DFT results

We ran r²SCAN+rVV10 on Tl2(C3H6)(B12H12) [R3] and found that its total magnetic moment is 0.00 μB per formula unit.
When LuIr2Si2 [P4/nmm] is calculated with r²SCAN, the net moment per formula unit is 0.00 μB.
We ran HSE on CsSnBi [P6_3mc] and found that its net magnetic moment is 0.00 μB/formula unit.
We ran r²SCAN+rVV10 on Sr2TaN3 [Cmc2_1] and found that its magnetic moment per formula unit is 0.00 μB.
When ScRh2Sb [Fm-3m] is calculated with r²SCAN, the total magnetic moment is 0.00 μB/formula unit.
When Rb4Hf2B7N7F12 [P-3] is calculated with r²SCAN, the magnetic moment is 0.00 μB/formula unit.
We ran GGA-PBEsol on CoFeNi6 [Fm-3m] and found that its total magnetic moment per formula unit is 8.09 μB.
When Fe10AlB3 [Fm-3m] is calculated with r²SCAN, the magnetic moment is 23.43 μB/formula unit.